First-principles data

Crystal & Symmetry & measured & Method & Result \\
\hline
CoNaCsI$_{4}$ & I$\bar{4}$, no. 82 & - & HSE06 hybrid DFT & calculated smallest direct band-gap energy E$_{g}$,dir 3.88 eV; mass per unit volume 3.60 g/cm³ \\
Zr2Nb3Re & R-3m & - & r2SCAN meta-GGA & mass per unit volume 9.22 g/cm³; cohesive energy E$_{c}$ 6.53 eV atom⁻¹; D(E$_{F}$) 1.04 per eV per atom \\
IrLaP & I4$_{1}$md, no. 109 & - & r2SCAN meta-GGA & lowest principal value of ρ$_{e}$-ph at 300 K from the r2SCAN functional 98.49 uOhm cm; resistivity anisotropy ρ$_{max}$/ρ$_{min}$ (r2SCAN) 1.02; Ziman resistivity ρ$_{e}$-ph at T = 77 K (r²SCAN) 18.45 uOhm cm; phonon-limited temperature coefficient of resistivity α (r2SCAN, 300 K) 0.36 % per K; electron transport lifetime τ$_{tr}$ at 300 K (Drude model, r2SCAN) 4.8 fs; plasma energy ħω_p (r2SCAN) 3.19 eV \\
Mg2Rh2Ge & P4/mbm & - & a learned potential, quasi-harmonic to first order, on a structure that the potential relaxed and DFT didn't & α$_{c}$ (300 K, MLIP) 12.8 ppm/°C \\
TcZr$_{2}$H$_{2}$ & I4/mmm, no. 139 & - & r²SCAN with the coupling to phonons & γ (r2SCAN) 6.37 mJ/(mol K²) \\
CrFeTlF$_{6}$ & I$\bar{4}$m2, no. 119 & - & r²SCAN+U & net magnetic moment μ 0.78 μB/atom \\
Ni$_{4}$Li$_{3}$SbO$_{8}$ & C2/m, no. 12 & - & r²SCAN+U & mass per unit volume 5.60 g/cm³; energy relative to competing phases 38 meV per atom \\
cristobalite-type BPO$_{4}$ & - & - & mBJ & electron band mass 0.68 m0 \\
ScTa3BeC4 & P3m1 & - & r2SCAN meta-GGA & mass per unit volume 11.06 g/cm³; energy relative to competing phases 85 meV per atom; cohesive energy E$_{c}$ 7.55 eV atom⁻¹; D(E$_{F}$) 0.18 per eV per atom \\
half-Heusler NiTiSi & - & - & TASK & hole effective mass (harmonic mean over directions) 0.918 m0 \\
MgPt4Al4 & P4/m & - & DFT (PBE) & formation energy per atom -0.91 eV atom⁻¹ \\
Cu$_{2}$Ba & Fd$\bar{3}$m, no. 227 & - & DFT (PBE) & formation energy per atom 0.13 eV atom⁻¹ \\
TaCsSeF$_{4}$ & Ama2, no. 40 & - & evGW0 from r²SCAN & evGW0 direct band gap 3.86 eV \\
RuLu & Pm$\bar{3}$m, no. 221 & - & DFT-LDA & calculated band-gap energy 0.00 eV \\
V$_{2}$ThO$_{7}$ & P6$_{3}$/mmc, no. 194 & V2ThO7 (β, Pnnm): density = 5.15 g/cm³ & DFT (PBE) & mass per unit volume 3.18 g/cm³; energy relative to competing phases -18 meV per atom; cohesive energy E$_{c}$ 6.76 eV atom⁻¹ \\
K$_{3}$AsO$_{4}$ & I$\bar{4}$2m, no. 121 & K3AsO4 (phase not stated): formation enthalpy = -1668.8 kJ/mol (298 K) & HSE06 hybrid DFT & formation energy per atom -1.71 eV atom⁻¹ \\